orthorhombic Mg5IrPt5Zn (Imm2) by DFT (r2SCAN) => magnetic moment 0.00 μB/formula unit
Hf9W4Se (P63/mmc) by DFT (r2SCAN) => magnetic moment 0.00 μB/formula unit
orthorhombic Fe6Al5Ge (Cmmm) by SOGGA (remark: another spin order may be lower) => magnetic moment 3.13 μB/formula unit
cubic francium astatide (Pm-3m) by r2SCAN+rVV10 => magnetic moment 0.00 μB/formula unit